First-principles data

- Zr2Mn3Ge in P63/mmc: r2SCAN unscreened plasma frequency 1.44 eV, rms electron group velocity at EF 1.60 ×10⁵ m/s, ρ0 × λ 41.6 ×10⁻¹⁶ Ω m², smallest intraband plasma frequency 1.33 eV, largest principal plasma frequency 1.64 eV, ρ × λ (best axis) 32.3 ×10⁻¹⁶ Ω m²
- Hf4AuAlN2 in P-6m2: r2SCAN unscreened plasma frequency 3.60 eV, rms electron group velocity at EF 5.08 ×10⁵ m/s, ρ0 × λ 20.4 ×10⁻¹⁶ Ω m², smallest intraband plasma frequency 2.01 eV, largest principal plasma frequency 4.18 eV, ρ × λ (best axis) 15.5 ×10⁻¹⁶ Ω m²
- La2RuZn2 in C2/m: r2SCAN unscreened plasma frequency 2.64 eV, rms electron group velocity at EF 3.08 ×10⁵ m/s, ρ0 × λ 23.3 ×10⁻¹⁶ Ω m², smallest intraband plasma frequency 2.24 eV, largest principal plasma frequency 3.13 eV, ρ × λ (best axis) 17.5 ×10⁻¹⁶ Ω m²
- ScTiCu4ZnAl in P4/mmm: r2SCAN unscreened plasma frequency 4.28 eV, rms electron group velocity at EF 4.82 ×10⁵ m/s, ρ0 × λ 14.1 ×10⁻¹⁶ Ω m², smallest intraband plasma frequency 4.28 eV, largest principal plasma frequency 4.29 eV, ρ × λ (best axis) 13.2 ×10⁻¹⁶ Ω m²
- Mn2FeGa in Fm-3m: r2SCAN unscreened plasma frequency 2.84 eV, rms electron group velocity at EF 2.74 ×10⁵ m/s, ρ0 × λ 18.0 ×10⁻¹⁶ Ω m²
- La2Rh2Al in Immm: r2SCAN unscreened plasma frequency 3.36 eV, rms electron group velocity at EF 3.66 ×10⁵ m/s, ρ0 × λ 18.4 ×10⁻¹⁶ Ω m², smallest intraband plasma frequency 2.42 eV, largest principal plasma frequency 4.21 eV, ρ × λ (best axis) 13.4 ×10⁻¹⁶ Ω m²
- Ba2Ni3Ge2 in Pmma: r2SCAN unscreened plasma frequency 2.36 eV, rms electron group velocity at EF 2.87 ×10⁵ m/s, ρ0 × λ 27.9 ×10⁻¹⁶ Ω m², smallest intraband plasma frequency 1.28 eV, largest principal plasma frequency 3.03 eV, ρ × λ (best axis) 17.7 ×10⁻¹⁶ Ω m²
- Ta5W5Mo2 in C2/m: r2SCAN unscreened plasma frequency 5.82 eV, rms electron group velocity at EF 6.37 ×10⁵ m/s, ρ0 × λ 10.0 ×10⁻¹⁶ Ω m², smallest intraband plasma frequency 5.45 eV, largest principal plasma frequency 6.24 eV, ρ × λ (best axis) 8.79 ×10⁻¹⁶ Ω m²
- Co7Pd in P-6m2: r2SCAN unscreened plasma frequency 6.17 eV, rms electron group velocity at EF 4.47 ×10⁵ m/s, ρ0 × λ 8.44 ×10⁻¹⁶ Ω m², smallest intraband plasma frequency 6.11 eV, largest principal plasma frequency 6.28 eV, ρ × λ (best axis) 6.08 ×10⁻¹⁶ Ω m²
- Ir5ZnAl4 in P4/mmm: r2SCAN unscreened plasma frequency 4.92 eV, rms electron group velocity at EF 10.3 ×10⁵ m/s, ρ0 × λ 21.5 ×10⁻¹⁶ Ω m², smallest intraband plasma frequency 4.54 eV, largest principal plasma frequency 5.10 eV, ρ × λ (best axis) 19.7 ×10⁻¹⁶ Ω m²
- Ca3AgO4 in Pm-3m: r2SCAN unscreened plasma frequency 3.28 eV, rms electron group velocity at EF 5.81 ×10⁵ m/s, ρ0 × λ 26.7 ×10⁻¹⁶ Ω m²
- TbPtSn in P-62m: r2SCAN unscreened plasma frequency 2.88 eV, rms electron group velocity at EF 4.91 ×10⁵ m/s, ρ0 × λ 29.9 ×10⁻¹⁶ Ω m², smallest intraband plasma frequency 2.26 eV, largest principal plasma frequency 3.84 eV, ρ × λ (best axis) 16.7 ×10⁻¹⁶ Ω m²